Calculated properties

| Formula | Symmetry | Method | Bulk elastic modulus [GPa] |
|---|---|---|---|
| C4H11ClSi | Pna21 | r²SCAN+rVV10 | 8 |